* orthorhombic Zn5Ba [Cmcm]: r2SCAN meta-GGA vibrational free energy at 50 K 22 meV atom⁻¹, vibrational free energy at 100 K 16 meV atom⁻¹, vibrational free energy at 200 K -9 meV atom⁻¹, vibrational free energy at 298 K -46 meV atom⁻¹, vibrational free energy at 600 K -203 meV atom⁻¹, vibrational free energy at 1000 K -470 meV atom⁻¹
* monoclinic Hf2CrNa2Te6 [C2/m]: r2SCAN+rVV10 DOS-weighted average of E − EF over occupied Te 5p states -3.34 eV